Computed values

* trigonal BaSrZn₂O₂Se₂ (space group P3m1, no. 156): r2SCAN position of the strongest Raman peak 69 cm-1, strongest Raman peak area as % of total spectral area 24, Raman efficiency dS/dΩ of the most intense line 100 ×10⁻⁹ per cm per sr, Raman efficiency summed over all modes 420 ×10⁻⁹ per cm per sr, average electronic contribution to the dielectric constant 4.88
* orthorhombic ZrIrPtAu (space group Pmmm, no. 47): PET-OMat-S (machine-learned potential) bulk modulus B 205 GPa
* C19H15N3 (space group P-1): r2SCAN+rVV10 shifted to the HSE06 gap E_onset (direct absorption, α = 1/μm) 3.79 eV, calculated blueshift of the absorption onset from the bandgap 0.04 eV, E_onset (direct absorption, α = 10/μm) 3.83 eV, 589 nm absorption coefficient due to k-conserving transitions 0.00 per μm, limiting efficiency of a 0.5-micrometre-thick solar cell based on the direct absorption spectrum 0.3 %
* Ba2GaSnS5 (space group Cmc21): r2SCAN+rVV10 average volume of barium atoms by Bader partitioning 25.7 Å3, average volume of gallium atoms by Bader partitioning 13.1 Å3, average volume of tin atoms by Bader partitioning 18.2 Å3, average volume of sulfur atoms by Bader partitioning 29.5 Å3
* cubic MnSnF₆ (space group Fm3̄m, no. 225): PBEsol (remark: not the ground state; doubtful: two programs disagree under PBEsol) lowest zone-center optical phonon frequency (negative if imaginary) -36.27 cm-1
* Ag3NSeO3 (space group R3c), holes: HSE06 with spin–orbit coupling thermoelectric power at 600 K and a carrier density of 1e+18 cm⁻³ 762 μV/K, thermoelectric power at 600 K and a carrier density of 1e+19 cm⁻³ 564 μV/K, thermoelectric power at 600 K and a carrier density of 1e+20 cm⁻³ 366 μV/K, thermoelectric power at 600 K and a carrier density of 1e+21 cm⁻³ 171 μV/K
* tetragonal Cu₅ZnSb (space group P4/mmm, no. 123): r2SCAN 11 component of the elastic stiffness tensor in Voigt notation 123 GPa, 12 component of the elastic stiffness tensor in Voigt notation 123 GPa, 13 component of the elastic stiffness tensor in Voigt notation 100 GPa, 33 component of the elastic stiffness tensor in Voigt notation 164 GPa, 44 component of the elastic stiffness tensor in Voigt notation 49.3 GPa, 66 component of the elastic stiffness tensor in Voigt notation 78.5 GPa
* Tl2Mn3S6 (space group C2/m): r2SCAN Vzz at the Tl nucleus -11.4 ×10²¹ V/m², Tl-site field-gradient asymmetry parameter 0.07
* orthorhombic calcium hafnate (space group Cmcm, no. 63): LDA (remark: doubtful: it includes the strain energy of another functional's geometry) ΔHf -3.67 eV per atom [lab value: CaHfO3 (Pnma): formation enthalpy = -433 kcal/mol (298 K)]
* Li3VO4 (space group Pnma), at 300 K: r2SCAN lattice thermal conductivity (κl) along [100] 10 W/m·K, lattice thermal conductivity along the b axis 14 W/m·K, c-axis phonon thermal conductivity kph 13 W/m·K
* hexagonal Sc₃RhAl₃Ge₂ (space group P6̄2m, no. 189): r2SCAN Sc 3d PDOS per atom integrated over occupied states 1.9, band center ε_3d − EF of occupied Sc states -2.37 eV, Rh 4d PDOS per atom integrated over occupied states 8.4, band center ε_4d − EF of occupied Rh states -3.32 eV, Al 3p PDOS per atom integrated over occupied states 2.3, band center ε_3p − EF of occupied Al states -3.93 eV
* aluminum nitride, substitutional Ti on the Al site paired with substitutional Zr on the Al site (TiAl–ZrAl): HSE06 association energy for EF at the VBM (positive if bound) -0.51 eV, association energy for EF at midgap (positive if bound) -0.51 eV, association energy for EF at the CBM (positive if bound) 0.71 eV, association energy for neutral defects (positive if bound) 0.75 eV
* orthorhombic Y₂Ag₂Sn₃ (space group Cmcm, no. 63): r2SCAN Vzz at the Ag nucleus 2.65 ×10²¹ V/m², Ag-site field-gradient asymmetry parameter 0.65
* monoclinic Ca₂MnAsO₆ (space group P2₁/m, no. 11): r2SCAN+U electron DOS effective mass 1.2 m0, conduction-band effective DOS at room temperature 3.4e+19 cm^-3, CB1–CB2 separation within the CBM spin channel 0.09 eV, mh* 6.4 m0, valence-band density-of-states effective mass 6.3 m0, hole effective density of states (Nv) at room temperature 4e+20 cm^-3
* GaAlP2 (space group R3m), holes: HSE06 with spin–orbit coupling thermoelectric power at 900 K and a carrier density of 1e+18 cm⁻³ 703 μV/K, thermoelectric power at 900 K and a carrier density of 1e+19 cm⁻³ 504 μV/K, thermoelectric power at 900 K and a carrier density of 1e+20 cm⁻³ 309 μV/K, thermoelectric power at 900 K and a carrier density of 1e+21 cm⁻³ 131 μV/K
* monoclinic Zr₂Ni₂As₃ (space group C2/m, no. 12): r2SCAN CIELAB lightness L* 74, redness (a*) 0.00, CIELAB b* (+ yellow, − blue) 2, chroma in the CIE L*a*b* colour space 2